Calculated properties

Q: What does DFT (r2SCAN) give for NaCdSbS3 in C2/c?
A: The hydrostatic pressure coefficient of the energy gap is -212 meV/GPa, the calculated volume deformation potential of the band gap aV is 4.74 eV, the calculated slope of the minimum direct gap vs. ln(V/V0) is 6.51 eV and the hydrostatic bulk modulus is 22.4 GPa.

Task: estimate the DFT (r2SCAN) result for the dilute limit of Ga doping in SrPtGe in P213 (remark: it replaces Ge).
Answer: enthalpy of dissolution per solute atom at saturation 0.01 eV and relaxation volume ΔV_rel 2.4 Å³ per solute atom